DFT results

* zirconium disilicide (P6/mmm, #191): HSE mean density of states in a window of roughly ±0.2 eV centred on EF 0.433 states/eV per atom, ⟨vF⟩ 8.739 10⁵ m/s
* TaIrGa5 (P4/mmm), on the lattice of ZrIrGa5: BEEF-vdW mean density of states in a window of roughly ±0.2 eV centred on EF 0.453 states/eV per atom
* Mg3RhCu2 (P-3m1): rSCAN mean density of states in a window of roughly ±0.2 eV centred on EF 0.373 states/eV per atom
* ScInO2 (R-3m, #166): r2SCAN-L mean density of states in a window of roughly ±0.2 eV centred on EF 0.255 states/eV per atom, ⟨vF⟩ 3.581 10⁵ m/s
* MgAuY2 (Fm-3m, #225): rev-vdW-DF2 mean density of states in a window of roughly ±0.2 eV centred on EF 0.872 states/eV per atom, ⟨vF⟩ 3.269 10⁵ m/s
* RhIrCr6 (Pm-3, #200), under biaxial strain of +2% in the (001) plane: GGA-PBEsol mean density of states in a window of roughly ±0.2 eV centred on EF 1.572 states/eV per atom, E_strained − E_unstrained 14.85 meV atom⁻¹, average in-plane stress (σxx + σyy)/2 (tensile > 0) 9.698 GPa
* WMo2 (P4/nmm): OFR2 (remark: doubtful) mean density of states in a window of roughly ±0.2 eV centred on EF 0.537 states/eV per atom
* PtIrBaO6 (P312, #149), under biaxial strain of +0.5% in the (0001) plane: OFR2 mean density of states in a window of roughly ±0.2 eV centred on EF 0.415 states/eV per atom, spin polarisation near the Fermi level -5.07 %, largest local magnetic moment (spin contribution) 1.121 μ_B, E_strained − E_unstrained 0.576 meV atom⁻¹, average in-plane stress (σxx + σyy)/2 (tensile > 0) 0.992 GPa
* Sn2Ge5C (R3m): HSE03 mean density of states in a window of roughly ±0.2 eV centred on EF 0.208 states/eV per atom
* Y3Al2 (P4/mmm, #123), at 6 gigapascals: r2SCAN+rVV10 mean density of states in a window of roughly ±0.2 eV centred on EF 0.610 states/eV per atom
* Hf4AuCu2Ga (R-3m): GGA-PBEsol mean density of states in a window of roughly ±0.2 eV centred on EF 0.902 states/eV per atom, isotropic shear modulus μ (Hill approximation) 28.29 GPa, Young's modulus E in the Hill approximation 79.65 GPa, C11 196.2 GPa, C12 127.7 GPa, C13 108.0 GPa
* CdRh5 (P4/mmm, #123), +2.4% [110] uniaxial strain: optB86b-vdW mean density of states in a window of roughly ±0.2 eV centred on EF 1.373 states/eV per atom
* SnHgSeTe (P4/mmm, #123): DFT-LDA mean density of states in a window of roughly ±0.2 eV centred on EF 0.385 states/eV per atom, ⟨vF⟩ 6.502 10⁵ m/s
* AlCuRu2 (P4/mmm, #123): MS-PBEl mean density of states in a window of roughly ±0.2 eV centred on EF 0.742 states/eV per atom
* Zn2Au2Pd5 (C2/m, #12): vdW-DF3-opt1 mean density of states in a window of roughly ±0.2 eV centred on EF 0.444 states/eV per atom
* YGe3 (Cmcm), +2.4% biaxial strain in the (010) plane: GGA-PBEsol mean density of states in a window of roughly ±0.2 eV centred on EF 0.348 states/eV per atom, E_strained − E_unstrained 11.53 meV atom⁻¹, average in-plane stress (σxx + σyy)/2 (tensile > 0) 3.636 GPa
* CsVTe2 (C2/c): PBEsol+SOC mean density of states in a window of roughly ±0.2 eV centred on EF 0.822 states/eV per atom, largest local magnetic moment (spin contribution) 1.977 μ_B, maximum absolute local orbital moment 0.012 μ_B
* TaZrAl (Cmme, #67): GGA-PBEsol mean density of states in a window of roughly ±0.2 eV centred on EF 1.049 states/eV per atom, isotropic shear modulus μ (Hill approximation) 30.95 GPa, Young's modulus E in the Hill approximation 85.64 GPa, ħω_p (directional average) 4.891 eV, ⟨ρλ⟩ (orientational average) 9.404 10⁻¹⁶ Ω m², VRH Poisson's ratio 0.383
* Ti2SiGe3 (Amm2, #38): HISS+SOC mean density of states in a window of roughly ±0.2 eV centred on EF 0.489 states/eV per atom
* Al5Ni (C2/m, #12): mBEEF mean density of states in a window of roughly ±0.2 eV centred on EF 0.363 states/eV per atom
* L21 GaCo2Fe: DFT-LDA mean density of states in a window of roughly ±0.2 eV centred on EF 0.329 states/eV per atom, ⟨vF⟩ 5.436 10⁵ m/s, spin polarisation near the Fermi level 32.43 %, largest local magnetic moment (spin contribution) 2.874 μ_B
* Al2Zn3Mg2 (C2/m, #12): WC mean density of states in a window of roughly ±0.2 eV centred on EF 0.309 states/eV per atom
* Ni2PtCo3Fe4(110) slab (P4mm, #99), 6.0 Å thick film: HSE mean density of states in a window of roughly ±0.2 eV centred on EF 0.236 states/eV per atom, largest local magnetic moment (spin contribution) 3.403 μ_B
* Sn2IrMg (Cmcm, #63), -3% [001] uniaxial strain: MS-PBEl mean density of states in a window of roughly ±0.2 eV centred on EF 0.289 states/eV per atom
* Ga3CoZr2(10-10) slab (P6_3/mmc, #194), 9.0 Å thick film: EV93 mean density of states in a window of roughly ±0.2 eV centred on EF 0.942 states/eV per atom
* AuSb4 (I4_1/a, #88): SCAN mean density of states in a window of roughly ±0.2 eV centred on EF 0.508 states/eV per atom
* PtRuO4 (Cmmm, #65), under biaxial strain of -2.4% in the (001) plane: GGA-PBEsol mean density of states in a window of roughly ±0.2 eV centred on EF 0.623 states/eV per atom, E_strained − E_unstrained 15.69 meV atom⁻¹, average in-plane stress (σxx + σyy)/2 (tensile > 0) -10.25 GPa
* Mo3W5 (Im-3m, #229), with the lattice vectors of Ta5Mo3: r²SCAN mean density of states in a window of roughly ±0.2 eV centred on EF 0.459 states/eV per atom
* Cu4PdSr (P-6m2, #187), under biaxial strain of -0.75% in the (0001) plane: GGA-PBEsol (remark: doubtful: the k-mesh, or the interpolation on it, may be too coarse) mean density of states in a window of roughly ±0.2 eV centred on EF 0.278 states/eV per atom
* Al4Cu2Ag (R-3m, #166), at 8 gigapascals: DFT-LDA mean density of states in a window of roughly ±0.2 eV centred on EF 0.270 states/eV per atom
* NiPtCo3Fe5 (P4mm, #99), -1.5% [110] uniaxial strain: GGA-PBEsol mean density of states in a window of roughly ±0.2 eV centred on EF 0.866 states/eV per atom, spin polarisation near the Fermi level -59.11 %, largest local magnetic moment (spin contribution) 2.704 μ_B, E_strained − E_unstrained 1.361 meV atom⁻¹, axial stress under uniaxial loading (tensile positive) -2.501 GPa
* Ir2NbTiY (I-4m2, #119): r²SCAN mean density of states in a window of roughly ±0.2 eV centred on EF 0.649 states/eV per atom